Computed values

ThSi2-type yttrium disilicide (YSi2) | r2SCAN | density at room temperature 4.11 g/cc | static-lattice bulk modulus 87 GPa | bulk modulus at 0 K 88 GPa | bulk modulus at room temperature 88 GPa | constant-pressure heat capacity at room temperature 70.5 J/(mol K) | gravimetric heat capacity (T = 300 K) 0.486 kJ/(kg K); vs experimental value: density 4.39 g/cm³ (tetragonal, theoretical density)
Ba$_{4}$In$_{2}$Te$_{2}$S$_{5}$ (P4/mbm, tetragonal) | r2SCAN+rVV10 | density at room temperature 5.05 g/cc | static-lattice bulk modulus 38 GPa | bulk modulus at 0 K 38 GPa | bulk modulus at room temperature 36 GPa | constant-pressure heat capacity at room temperature 316 J/(mol K) | gravimetric heat capacity (T = 300 K) 0.264 kJ/(kg K)